Computed values

Pt₁₀InPb (Pmmm) by PET-MAD-S 1.6 (machine-learned potential) → unit cell volume (Z = 1) 195.6 Å³
Ca₆Cu₂AuBi₃ (Immm) by DFT (PBEsol) → unit cell volume (Z = 2) 619.7 Å³
cadmium antimonide (CdSb) (Pbca) by DFT-LDA → unit cell volume 441.3 Å³, number of formula units Z 8
Ag5Ni2Sb2O10 (C2/m) by r2SCAN+U → unit cell volume (38 atoms) 527.4 Å³
Mg₃Be₃Se₅Te (P3m1) by DFT (PBEsol) → unit cell volume 267.5 Å³, number of atoms in the cell 12
Nb₂CN (P6₃/mmc) by r2SCAN meta-GGA → unit cell volume 89.70 Å³, number of atoms in the cell 8, volume per atom 11.21 Å³
In₂BAlAs₄ (P3m1) by GFN1-xTB (tight binding) → unit cell volume (8 atoms) 174.4 Å³
Sr₂CaAl (P4mm) by MACE-MPA-0 (machine-learned potential) → unit cell volume (Z = 1) 155.4 Å³
Mg2AsP3 (C2) by r2SCAN meta-GGA → unit cell volume 266.2 Å³, number of atoms in the cell 12, volume per atom 22.19 Å³
Bi₂Te₃S (P1) by DFT-LDA → unit cell volume 193.8 Å³, number of formula units Z 1, volume per atom 32.29 Å³
Cr₂NiAu (P4/mmm) by DFT (PBEsol) → unit cell volume 51.19 Å³, number of formula units Z 1, volume per atom 12.80 Å³
Pd3Pt2NiGe3 (Pm) by MACE-MPA-0 (machine-learned potential) → unit cell volume 135.2 Å³, number of formula units Z 1, volume per atom 15.02 Å³
Sc₂MoB₅ (Cmcm) by r2SCAN meta-GGA → unit cell volume (32 atoms) 319.0 Å³
LaZnI (P3̄m1) by r2SCAN+rVV10 → unit cell volume 193.8 Å³, number of atoms in the cell 6
AsSbSeTe₂ (R3m) by PET-OMAD-S+D3(BJ) (machine-learned potential) → unit cell volume (hexagonal axes, Z = 3) 389.9 Å³
Pb3Hg2SeTe4 (R-3m) by PBEsol0 → unit cell volume (hexagonal axes) 889.5 Å³, number of atoms in the cell 30, volume per atom 29.65 Å³
TlInS (Cmcm) by PET-OMAD-S (machine-learned potential) → unit cell volume 320.7 Å³, number of atoms in the cell 12
Fe₂CoPd (P4/mmm) by RPBE → unit cell volume 52.51 Å³, number of formula units Z 1
Zr₄C₃ (C2/m) by r2SCAN meta-GGA → unit cell volume (Z = 8) 841.7 Å³, volume per atom 15.03 Å³
HfTi₃C₂ (Pm) by N12 → unit cell volume 80.94 Å³, number of formula units Z 1
CoB (Cmcm) by MACE-MPA-0 (machine-learned potential) → unit cell volume (Z = 4) 62.97 Å³
Sr₂LaV₂O₇ (C2/m) by r2SCAN meta-GGA → unit cell volume (48 atoms) 605.8 Å³
HfTiMnNiSi₂ (P2₁/m) by r2SCAN+rVV10 → unit cell volume (12 atoms) 169.7 Å³
r-BN (R3m) by DFT-LDA → unit cell volume (hexagonal axes, Z = 3) 51.37 Å³